Computed values

r2SCAN shifted to the HSE06 gap predicts that double perovskite Ba2DyO6Os has a direct absorption coefficient at 589 nm of 0.00 per μm and a theoretical maximum power conversion efficiency of a 0.5 μm thick solar cell from direct absorption of 6.2 %.
PBEsol+D3(BJ) gives BCLa6Mg4 [C2/m] (remark: doubtful: it includes the strain energy of another functional's geometry) a formation energy from the elements of 0.02 eV atom⁻¹.
r2SCAN with HSE06 band edges predicts that N on Sn's site in Ba3Sn2 [P43212] has a (1+/1−) CTL above the VBM of 0.49 eV and a (1+/1−) CTL below the CBM of 0.26 eV.
r2SCAN+rVV10 with HSE06 band edges gives N on Te's site in Mg3Te2Se [Cc] (site 4a at 0.39 0.25 0.64, in the growth that favours it most) (remark: further charges may be stable) a defect formation energy at the valence band maximum (q = 0) of 2.31 eV and a defect formation energy at the valence band maximum (q = -1) of 3.13 eV.
BEEF-vdW gives Ru3Ta2 [C2/m] a theoretical band gap of 0.00 eV.
Experiment gives O4SrW (I41/a) a refractive index of 1.8618 (at 589 nm, in the basal plane). r2SCAN shifted to the HSE06 gap gives O4SrW [P2_1/c] a refractive index nb at 589 nm of 1.87, a n(589 nm) nearly ⊥ ab of 1.88 and a refractive index at 589 nm in a direction 7° from the a axis of 1.93.
r²SCAN predicts that GaHf [Cmcm] has an unscreened free-carrier plasma energy ħω_p of 4.42 eV, a smallest principal Drude plasma energy ħω_p of 3.16 eV, a position of the lowest plasmon resonance of 15.54 eV, a solar absorptivity of the opaque material of 49 %, a luminous transmittance T_lum for a 10 nm thin film of 34 % and a spectral extent of optical hyperbolicity of 0.00 eV.
r²SCAN gives Ca11O18SSi4 [I4/mmm] (remark: has imaginary modes) a most negative phonon frequency of -62 cm^-1, a high-frequency edge of the phonon DOS of 1002 cm^-1 and a highest Γ-point LO phonon wavenumber of 985 cm^-1.
CCSD(T) embedded in RPA+ predicts that the Al–vacancy pair moving on the Sn sublattice in O2Sn (rutile, net charge -5) (remark: The guest and the vacancy have formal charges of one sign, so they may repel, and be kept together only by the definition; this method missed its lab check) has an energy barrier for migration in three dimensions of 1.99 eV.
r2SCAN with HSE06 band edges predicts that the PdSi/c-BN(001) interface (remark: this method failed its lab check) has an electron injection barrier of 2.42 eV and a hole injection barrier of 3.36 eV.
GGA-PBEsol gives AgBeCuSnTe4 [I-4] a longitudinal sound speed in the polycrystalline material of 3.602 km/s, a polycrystalline transverse sound velocity of 1.801 km/s and an elastic Debye temperature θD of 198.5 K.
r²SCAN predicts that GeNi9Ti2 [P4/mmm] has a Ti 3d contribution to N(EF) in states per eV per Ti atom of 0.15, a Ni 3d contribution to N(EF) in states per eV per Ni atom of 0.16, a Ge 4s contribution to N(EF) in states per eV per Ge atom of 0.012 and a Ge 4p contribution to N(EF) in states per eV per Ge atom of 0.28.